First-principles data

crystal & symmetry & functional & result \\
\hline
Sn2Bi2STe4 & P-3m1 & rVV10 & unit cell volume (Z = 1) 298.7 Å³ \\
CaMgSc2Ti5V6N15 & C2 & r²SCAN & unit cell volume (60 atoms) 588.0 Å³; volume per atom 9.800 Å³ \\
LaNiSb & P63/mmc, No. 194 & HSE & unit cell volume 141.2 Å³; number of formula units Z 2 \\
tetragonal potassium bifluoride & - & PET-MAD (a learned potential that was trained on r2SCAN), at its own relaxed structure and not DFT's & unit cell volume (16 atoms) 212.2 Å³; volume per atom 13.26 Å³ \\
Sn4GeC3 & P-43m, No. 215 & PW91 & unit cell volume 156.5 Å³; number of formula units Z 1 \\
SrPbZrRuO6 & I-4 & MACE-MPA-0 (machine-learned potential) & unit cell volume (Z = 2) 272.3 Å³ \\
Pt2Si & I4/mmm & r2SCAN-L & unit cell volume 94.62 Å³; number of formula units Z 2 \\
Mg3Cu3Sb4 & P-43m & r²SCAN & unit cell volume (10 atoms) 242.3 Å³; volume per atom 24.23 Å³ \\
Ni2In3 & P-3m1, No. 164 & SCAN & unit cell volume 86.31 Å³; number of atoms in the cell 5 \\
EuSiF6 & R-3, No. 148 & r²SCAN & unit cell volume (hexagonal axes) 326.9 Å³; number of atoms in the cell 24 \\
RuNi & R-3m, No. 166 & CHGNet 0.3.0 (machine-learned potential) & unit cell volume (hexagonal axes, 6 atoms) 75.49 Å³; volume per atom 12.58 Å³ \\
RbTlCoO3 & P-1, No. 2 & r2SCAN+U & unit cell volume (Z = 2) 213.8 Å³ \\
TaAl & R-3m, No. 166 & MACE-MPA-0 (machine-learned potential) & unit cell volume (hexagonal axes) 103.0 Å³; number of formula units Z 3 \\
BaYAgTe2Se & Cmcm, No. 63 & r2SCAN+rVV10 & unit cell volume (24 atoms) 720.0 Å³; volume per atom 30.00 Å³ \\
thallium chloride (TlCl) & Cmcm, No. 63 & r2SCAN+rVV10 & unit cell volume 234.9 Å³; number of atoms in the cell 8 \\
WReS2Te2 & P3m1 & optB86b-vdW & unit cell volume (Z = 1) 127.7 Å³; volume per atom 21.29 Å³ \\
La2RuIr3Ge4 & P-4m2 & r²SCAN & unit cell volume 187.0 Å³; number of formula units Z 1 \\
La2Ni3 & P-3m1, No. 164 & MS-B86bl & unit cell volume (5 atoms) 115.4 Å³ \\
K2NiF4-type dicalcium silicate & - & SOGGA & unit cell volume 147.2 Å³; number of formula units Z 2; volume per atom 10.51 Å³ \\
TaVO4 & Cmmm, No. 65 & r²SCAN & unit cell volume (12 atoms) 132.7 Å³ \\
orthorhombic cesium tin bromide & Pnma, No. 62 & GGA-PBEsol & unit cell volume (Z = 4) 716.0 Å³ \\
Sr2ZrHfO6 & Amm2, No. 38 & MACE-MPA-0 (machine-learned potential) & unit cell volume 291.1 Å³; number of atoms in the cell 20; volume per atom 14.55 Å³ \\
HfV2C2 & Immm & r²SCAN & unit cell volume 120.3 Å³; number of formula units Z 2 \\
VMn2GaO6 & R3, No. 146 & r²SCAN & unit cell volume (hexagonal axes, Z = 3) 303.2 Å³; volume per atom 10.11 Å³ \\
rock-salt tin monosulfide & Fm-3m, No. 225 & rev-vdW-DF2 & unit cell volume 205.2 Å³; number of atoms in the cell 8 \\
As2S2Se & R-3m, No. 166 & rev-vdW-DF2 & unit cell volume (hexagonal axes, Z = 3) 319.8 Å³; volume per atom 21.32 Å³ \\
La3YAs4 & Cmmm, No. 65 & r2SCAN+rVV10 & unit cell volume 451.0 Å³; number of formula units Z 2 \\
ThB2O5 & P3121 & r²SCAN & unit cell volume (24 atoms) 237.1 Å³ \\
2H epsilon-gallium selenide & - & PET-MAD-S 1.6+D3(BJ) (machine-learned potential) & unit cell volume 195.0 Å³; number of formula units Z 4; volume per atom 24.38 Å³ \\
ScTiBeSi2 & Cmcm, No. 63 & r²SCAN & unit cell volume 297.6 Å³; number of atoms in the cell 20 \\
Zr2Co & I4/mcm, No. 140 & r²SCAN & unit cell volume 223.4 Å³; number of atoms in the cell 12; volume per atom 18.62 Å³ \\
CsNdTe2 & R-3m & r2SCAN+rVV10 & unit cell volume (hexagonal axes, Z = 3) 495.7 Å³ \\